{"compound": "YTa2CrC4", "space_group": "Cmcm", "method": "r2SCAN", "field gradient Vzz (Y) [×10²¹ V/m²]": 8.34, "field gradient's asymmetry (Y)": 0.45, "field gradient Vzz (Ta) [×10²¹ V/m²]": 2.85, "field gradient's asymmetry (Ta)": 0.36, "quadrupole coupling size (Ta) [MHz]": 219, "highest NQR line (Ta) [MHz]": 46.2}
{"compound": "scheelite-type erbium orthovanadate", "system": "S at an interstitial site (S_i)", "method": "the study of a defect (r2SCAN, against HSE06's band edges)", "defect's formation energy in mid-gap, under the growth that favours it [eV]": 3.35, "interstitial's formation energy in mid-gap, from its element [eV]": 3.35}
{"compound": "ScMg16Al12", "space_group": "I-43m, cubic", "method": "r2SCAN", "mean Bader basin volume (Sc) [Å³]": 13.3, "mean Bader basin volume (Mg) [Å³]": 8.2, "mean Bader basin volume (Al) [Å³]": 35.2}
{"compound": "TiNb4Al", "space_group": "P21/m, monoclinic", "method": "r2SCAN", "formation energy [eV per atom]": -0.10}
{"compound": "C18H20N2NiO4", "space_group": "P-1, triclinic", "method": "r2SCAN+rVV10 shifted to the HSE06 gap", "refractive index at 589 nm (at 30° from b)": 1.56, "refractive index at 589 nm (at 32° from c)": 1.93, "refractive index at 589 nm (at 37° from a)": 2.19}
{"compound": "ZnCr2Se4", "space_group": "Fd-3m", "method": "r2SCAN", "energy above hull [meV/atom]": 0.0, "cohesive energy [eV/atom]": 3.52, "density [g/cm³]": 5.51, "expt.": "density = 5.49 g/cm³ (spinel, pycnometric)"}
{"compound": "ordered KBr0.625Cl0.375", "space_group": "R-3m, rhombohedral", "method": "HSE06", "calculated band gap [eV]": 5.82}
{"compound": "BaSnF6", "space_group": "R-3m", "system": "-1% uniaxial strain along [11-20]", "method": "PBEsol", "static dielectric constant": 10.2}